Computed values

r2SCAN meta-GGA run on AgAu6Bi [P4/mmm] finished: average Bader volume per Ag atom = 15.4 Å^3, average Bader volume per Au atom = 19.4 Å^3, average Bader volume per Bi atom = 20.1 Å^3
r2SCAN meta-GGA run on amorphous Al63Si22B15 oxide (remark: a learned potential made the glass) finished: total dielectric constant (electronic + ionic) = 6.401
Stillinger-Weber (force field) run on Hg6S5Se [P3m1, No. 156] finished: bulk modulus K = 65 GPa
r2SCAN meta-GGA run on MnCoPtAl [F-43m] (remark: metallic, and in good metals electrons carry most of the heat) finished: Pugh's ductility index (B/G) = 2.10, speed of longitudinal sound waves = 5.38 km s⁻¹, transverse speed of sound = 2.90 km s⁻¹, Debye sound velocity vD = 3.24 km s⁻¹, Debye temperature θD = 408 K, lower limit of lattice thermal conductivity = 1.1 W m⁻¹ K⁻¹
r2SCAN with HSE06 band edges run on Hf3GeO8 [I-42m, No. 121], Hf vacancy, under growth conditions most conducive to the defect, on the 2a site at (0, 0, 0) (remark: further charges may be stable) finished: formation energy in the +2 charge state with the Fermi level at the valence band maximum = 5.38 eV, formation energy in the 0 charge state with the Fermi level at the valence band maximum = 8.45 eV, formation energy in the -1 charge state with the Fermi level at the valence band maximum = 10.28 eV, formation energy in the -2 charge state with the Fermi level at the valence band maximum = 11.47 eV, formation energy in the -3 charge state with the Fermi level at the valence band maximum = 12.47 eV, formation energy in the -4 charge state with the Fermi level at the valence band maximum = 14.01 eV
r2SCAN meta-GGA run on MnRhSn [P6_3/mmc, No. 194] finished: plasma energy ħω_p = 5.78 eV, RMS Fermi velocity = 7.45 ×10⁵ m/s, ρ0 × λ = 11.3 ×10⁻¹⁶ Ω m², minimum plasma frequency = 5.67 eV, maximum plasma frequency = 6.00 eV, product of resistivity and electron mean free path along the most favourable axis = 9.93 ×10⁻¹⁶ Ω m²
r2SCAN+rVV10 run on Tl3Bi2MnSe6 [C2/m, No. 12] finished: net spin moment = 0.34 μB/atom
r2SCAN meta-GGA run on Sc6YInO12 [R-3, No. 148], in the Sc6YGaO12 lattice (remark: without LO-TO splitting) finished: highest Γ-point phonon frequency = 690 cm^-1